Simulation summary

Al3ZnCa (I-4m2, No. 119) | r2SCAN | N(EF) 0.19 per eV per atom